Task: estimate the PET-OMAD-S (machine-learned potential) result for LiBSiS4 (I-4, #82).
Answer: stiffness matrix element C44 30.83 GPa, Poisson's ratio from the Hill-averaged bulk and shear moduli 0.291, longitudinal wave velocity of the polycrystalline aggregate 5.736 km/s, shear sound speed (polycrystalline) 3.115 km/s and elastic Debye temperature θD 394.5 K

Q: What does PBEsol+DMFT give for Mn3FeRh2 (P4/mmm)?
A: The largest long-lived d-shell local moment in the paramagnetic state is 3.789 μ_B and the largest instantaneous d-shell magnetic moment is 3.917 μ_B.